Calculated properties

BaSr2Ga [P4/mmm] by HSE06 -> conventional cell volume 178.1 Å³, number of atoms in the cell 4
NaLi2NbO4 [P21/m] by r2SCAN -> conventional cell volume 204.0 Å³, number of atoms in the cell 16
ZnGePAs [P3m1] by MACE-MPA-0 (machine-learned potential) -> conventional cell volume 87.94 Å³, number of formula units Z 1
Y4N2STe2 [C2/m] by PBEsol -> conventional cell volume (18 atoms) 420.3 Å³
BaPbFeNbO6 [F-43m] by CHGNet 0.3.0 (machine-learned potential) -> conventional cell volume 542.9 Å³, number of atoms in the cell 40
Mg2Cd5Se2Te5 [R3m] by SevenNet-0 (machine-learned potential) -> conventional cell volume (hexagonal axes, Z = 3) 1415 Å³, volume per atom 33.69 Å³
KWO3 [Pm-3m] by optB86b-vdW -> conventional cell volume (5 atoms) 61.31 Å³
H2S5 [C2/c] by r2SCAN+D4 -> conventional cell volume 578.8 Å³, number of formula units Z 4
RuOsTe2Se2 [C2] by PBEsol -> conventional cell volume (24 atoms) 490.9 Å³
HfZnGaAl [Pmmm] by r2SCAN -> conventional cell volume (Z = 1) 64.76 Å³
monoclinic Ag2CO3 by HSE06 -> conventional cell volume (12 atoms) 163.7 Å³
Be3ZnSe4 [P-43m] by LDA -> conventional cell volume 142.2 Å³, number of atoms in the cell 8
CrGe3Te5 [P3m1] by r2SCAN+rVV10 -> conventional cell volume (9 atoms) 243.7 Å³, volume per atom 27.08 Å³
ZrCrN2 [P-6m2] by PET-OMat-S (machine-learned potential) -> conventional cell volume 41.45 Å³, number of atoms in the cell 4
LaSn [Fm-3m] by PBE -> conventional cell volume (8 atoms) 284.5 Å³, volume per atom 35.56 Å³
HfNbCP [P4/mmm] by r2SCAN -> conventional cell volume 57.81 Å³, number of atoms in the cell 4
NiTiO3 [R3c] by r2SCAN+rVV10 -> conventional cell volume (hexagonal axes, Z = 6) 297.3 Å³
Al2AsSb [R3m] by LDA -> conventional cell volume (hexagonal axes) 306.5 Å³, number of formula units Z 3, volume per atom 25.54 Å³
Mg5Pt6Tl [P4/mmm] by PBEsol -> conventional cell volume 190.7 Å³, number of atoms in the cell 12
AlGaSb2 [P3m1] by PET-MAD-S 1.6 (machine-learned potential) -> conventional cell volume 233.8 Å³, number of formula units Z 2, volume per atom 29.22 Å³
InGaO3 [Cm] by PBEsol -> conventional cell volume (20 atoms) 240.7 Å³, volume per atom 12.04 Å³
L21 Co2TiGe by r2SCAN -> conventional cell volume 195.5 Å³, number of atoms in the cell 16
Mn2FeF6 [Pnnm] by r2SCAN+U -> conventional cell volume 231.8 Å³, number of formula units Z 2
CsUS3 [P6_3/mmc] by r2SCAN+rVV10 -> conventional cell volume 318.7 Å³, number of atoms in the cell 10, volume per atom 31.87 Å³
RuCoPdNiSi8 [Cm] by PBE -> conventional cell volume 348.9 Å³, number of formula units Z 2
Cu3NbS4 [I-4] by r2SCAN -> conventional cell volume (16 atoms) 321.8 Å³, volume per atom 20.11 Å³
TiAg2In [P2/m] by HSE06 -> conventional cell volume 74.24 Å³, number of formula units Z 1
Tl3As5O9 [P31m] by SevenNet-l3i5 (machine-learned potential) -> conventional cell volume 384.1 Å³, number of atoms in the cell 17
AuBi3 [P4/mmm] by PBEsol -> conventional cell volume (Z = 1) 120.3 Å³
Rb2Ca2H4ClF [I4/mmm] by LDA -> conventional cell volume (Z = 2) 372.0 Å³, volume per atom 18.60 Å³
TiMoBe4 [P6_3/mmc] by PBEsol -> conventional cell volume 250.3 Å³, number of formula units Z 4, volume per atom 10.43 Å³
GeTaS3 [Pnma] by r2SCAN -> conventional cell volume 440.6 Å³, number of atoms in the cell 20, volume per atom 22.03 Å³